Fm-3m Al(111) on P42/mnm MgF2(100)
functional: r²SCAN+rVV10
minimum interfacial distance: 2.19 Å
dipole-induced potential shift at the interface: -0.00250 eV

KFe2VCl8 in P-1
functional: HSE06
highest Fe on-site moment magnitude within atom-centered spheres: 3.46 μB
highest V on-site moment magnitude within atom-centered spheres: 1.73 μB

cubic Cu4F12Sr in Im-3
functional: r²SCAN
largest on-site spin moment (sphere-integrated): 0.94 μB
average spin splitting within 1 eV below the valence band maximum: 0.009 eV
mean spin splitting ⟨ΔE_s⟩ of the empty bands (lowest 1 eV): 0.017 eV
largest transport spin polarization: 11 %
energy of the lowest competing magnetic order relative to the lowest altermagnetic order: 5.5 meV per magnetic atom

tetragonal In9Mg2Sn in P4/mmm
functional: r²SCAN
energy width ΔE of the hyperbolic window: 0.00 eV
mean imaginary part of the interband dielectric function from 800 to 2500 nm: 98

tantalum(110) on orthorhombic perovskite-type lanthanum scandate (100)
functional: r²SCAN+rVV10 with HSE06 band edges
n-SBH: 1.46 eV

monoclinic GaPSe4 in P21/c
functional: r²SCAN+rVV10
incompressibility: 17 GPa

HfZrN2O in I4mm, at 12 GPa
functional: r²SCAN
lowest zone-centre optic mode frequency (negative when imaginary): 110.5 cm^-1

triclinic C8H16Cl2N2OPtS in P-1
functional: r²SCAN+rVV10 shifted to the HSE06 gap
RI (long-wavelength limit): 1.76
electronic contribution to the dielectric constant: 3.10
real refractive index (589 nm): 1.79
birefringence Δn at long wavelengths: 0.201
birefringence value (Δn) at λ = 589 nm: 0.219
Abbe number: 36

monoclinic AuLiO2 (10-1) in C2/m
functional: r²SCAN
surface ionization potential: 6.18 eV

orthorhombic BaSn in Cmcm, p-type carriers
functional: HSE06 with spin–orbit coupling
Seebeck coefficient at 900 K and a carrier concentration of 1e+18 cm⁻³: -12 μV/K
Seebeck coefficient at 900 K and a carrier concentration of 1e+19 cm⁻³: -11 μV/K
Seebeck coefficient at 900 K and a carrier concentration of 1e+20 cm⁻³: -8 μV/K
Seebeck coefficient at 900 K and a carrier concentration of 1e+21 cm⁻³: 11 μV/K

wolframite-type scandium tantalate, oxygen vacancy (VO), 4g position, fractional coordinates 0.28, 0.39, 0.06, growth environment where the defect forms most readily
functional: r²SCAN with HSE06 band edges
remark: further charges may be stable
defect formation energy of the +2 charge state for E_F at the valence band edge: -5.62 eV
defect formation energy of the +1 charge state for E_F at the valence band edge: -1.96 eV
defect formation energy of the 0 charge state for E_F at the valence band edge: 2.03 eV
defect formation energy of the -1 charge state for E_F at the valence band edge: 7.11 eV

tetragonal BaIrK2O4 in I-4m2
functional: GGA-PBEsol
enthalpy of formation: -1.60 eV atom⁻¹